First-principles data

BeZn2S2Te (space group P3m1, #156) by mBEEF → volume of the unit cell 124.8 Å³, number of atoms in the cell 6, volume per atom 20.80 Å³